Calculated properties

MoGeSi (I4mm) by PET-MAD-S 1.6 (machine-learned potential) => unit cell volume 84.70 Å³, number of formula units Z 2
GaRh6Sn4Zn (P6/mmm) by r2SCAN => conventional cell volume 224.9 Å³, number of atoms in the cell 12
Hf3Ni2Ta (Fmm2) by SevenNet-0 (machine-learned potential) => unit cell volume (Z = 4) 415.1 Å³
Al3O8ScZn2 (Cm) by SevenNet-l3i5 (machine-learned potential) => unit-cell volume 295.9 Å³, number of atoms in the cell 28
CuMgZnZr (F-43m) by PBEsol => volume of the conventional unit cell 261.3 Å³, number of formula units Z 4
HgLi2Se4Si (Aem2) by r2SCAN => cell volume (Z = 4) 781.8 Å³
NbP2Ta (Pmmn) by r2SCAN => volume of the unit cell 129.4 Å³, number of formula units Z 2
As2PdPtSr (P21/c) by r2SCAN+rVV10 => unit-cell volume 394.8 Å³, number of formula units Z 4